DFT results

DFT-LDA gives Al2NP [Pmn2_1] a cell volume of 113.4 Å³, a number of formula units Z of 2 and a volume per atom of 14.18 Å³. r2SCAN meta-GGA gives CuNb2Sb3 [P-4m2] a cell volume (Z = 1) of 119.0 Å³ and a volume per atom of 19.84 Å³. DFT (PBEsol) gives IrAg2CuAl2 [P-4m2] a cell volume of 104.9 Å³ and a number of formula units Z of 1. r2SCAN-L predicts that MgScCu2Ag2 [Imm2] has a cell volume of 203.1 Å³ and a number of formula units Z of 2. r2SCAN meta-GGA gives Bi3Ir3O11 [Pn-3] a cell volume (Z = 4) of 831.0 Å³ and a volume per atom of 12.22 Å³. DFT (PBEsol) predicts that Ga3Sb2As [Imm2] has a cell volume (12 atoms) of 318.5 Å³ and a volume per atom of 26.54 Å³. r2SCAN meta-GGA gives η-Zr3Zn3O a cell volume (112 atoms) of 1763 Å³. PET-OMAD-S (machine-learned potential) gives Li2Pb2S3 [C2/m] a cell volume of 313.0 Å³ and a number of atoms in the cell of 14. optPBE-vdW gives TaZr4W5 [P4/mmm] a cell volume (Z = 1) of 186.2 Å³. revTPSS predicts that B2 ScPd has a cell volume of 35.22 Å³, a number of atoms in the cell of 2 and a volume per atom of 17.61 Å³. DFT (PBEsol) predicts that rock-salt tantalum carbide [Fm-3m] has a cell volume (8 atoms) of 87.48 Å³. Stillinger-Weber (force field) predicts that Cd4HgSe5 [P6_3mc] has a cell volume of 555.5 Å³ and a number of formula units Z of 2. DFT (PBEsol) gives BaCaSi4 [C222_1] a cell volume of 552.1 Å³ and a number of formula units Z of 4. DFT (PBE) predicts that TaNbS5 [Pmm2] (remark: doubtful: it relaxed to a cell whose proportions differ from the given one's by over 8%) has a cell volume of 426.0 Å³ and a number of atoms in the cell of 14. r2SCAN+rVV10 predicts that Ba2TaO3N [Immm] has a cell volume (Z = 2) of 224.6 Å³. r2SCAN meta-GGA predicts that CeNiPb [F-43m] has a cell volume of 277.1 Å³ and a number of formula units Z of 4. HSE03 gives PdMgSn [F-43m] a cell volume (12 atoms) of 251.1 Å³ and a volume per atom of 20.93 Å³. HSE06 hybrid DFT gives ScHOSe [P2_1/m] a cell volume of 114.8 Å³, a number of atoms in the cell of 8 and a volume per atom of 14.35 Å³. r2SCAN meta-GGA gives ZrSnN2 [R-3m] a cell volume (hexagonal axes, Z = 3) of 170.8 Å³ and a volume per atom of 14.23 Å³. DFT-LDA predicts that Tl2CdSnSe4 [I-42m] has a cell volume of 414.1 Å³ and a number of formula units Z of 2. DFT (PBEsol) gives Ge2SeS2 [Cc] a cell volume of 588.7 Å³ and a number of formula units Z of 4. SCAN+rVV10 gives Nb2Ru3 [I4/mmm] a cell volume (10 atoms) of 154.4 Å³ and a volume per atom of 15.44 Å³. DFT (PBE) predicts that HfZr3Si8 [C222] has a cell volume of 397.0 Å³, a number of atoms in the cell of 24 and a volume per atom of 16.54 Å³. r2SCAN+rVV10 gives SrHgSn [P6_3/mmc] a cell volume (6 atoms) of 179.8 Å³.